At the r2SCAN+rVV10 level, NaThS₂ (R3̄m) shows a mean atomic volume of 23.5 Å³ per atom.